Computed values

According to DFT-HSE06, K2AgCoF6 [Immm] has a magnitude of the largest Co magnetic moment within atomic spheres of 3.18 μB. At the DFT-r2SCAN level, monoclinic Ga<sub>3</sub>Zn<sub>3</sub>La [P2<sub>1</sub>/m] shows an ε<sub>2</sub>^inter(0.5 eV) of 69, an ε<sub>2</sub>^inter(0.75 eV) of 54, an ε<sub>2</sub>^inter(1 eV) of 45, an ε<sub>2</sub>^inter(1.25 eV) of 41, an ε<sub>2</sub>^inter(1.5 eV) of 38 and an ε<sub>2</sub>^inter(2 eV) of 32. According to DFT-r2SCAN, Ba3Pt2Ga9 [Immm] has an ε<sub>2</sub>^inter(3 eV) of 12 and an ε<sub>2</sub>^inter(5 eV) of 6.6. According to DFT-r2SCAN, cubic Rh<sub>5</sub>PtTe<sub>8</sub> [F-43m] has a D(E<sub>F</sub>) with spin-orbit interaction of 0.51 per eV per atom. At the a dielectric-dependent hybrid with spin–orbit coupling level, the junction between NaSbO<sub>3</sub> and PbZr<sub>0.25</sub>Ge<sub>0.75</sub>O<sub>3</sub> (substrate: LSAT(001)) (remark: this method failed a lab check: barrier for electrons) shows a barrier height for electrons going from NaSbO<sub>3</sub> to PbZr<sub>0.25</sub>Ge<sub>0.75</sub>O<sub>3</sub> of 1.32 eV. At the DFT-r2SCAN level, an As substitutional on Bi in tetragonal Bi<sub>4</sub>SnSc<sub>5</sub> [I4/m] (sublattice concentration 1/12) shows a mean density of states in a window of roughly ±0.4 eV centred on E<sub>F</sub> of 0.302 states/eV per atom. At the DFT (LDA) level, cubic AlFe<sub>2</sub>Mn [F-43m] (remark: not the ground state; doubtful) shows an average v<sub>F</sub> of 1.800 10⁵ m/s and a degree of spin polarisation around E<sub>F</sub> of -1.69 %. According to DFT-HSE06, CsAgPo [P4/nmm] has a m<sub>e</sub>* of 0.13 m0.